Computed values

Q: What does DFT (PBE) give for In2TeSe2 (Cm)?
A: The conventional cell volume (Z = 6) is 978.0 Å³.

Task: estimate the DFT (PBE) result for Ag2O4PbPd (#119).
Answer: conventional cell volume (Z = 2) 228.1 Å³

Task: estimate the r2SCAN+U result for FeLi2O4Ti (#74).
Answer: conventional cell volume (32 atoms) 298.6 Å³

Q: What does HISS give for HfOSc2 (#65)?
A: The conventional cell volume (8 atoms) is 139.2 Å³.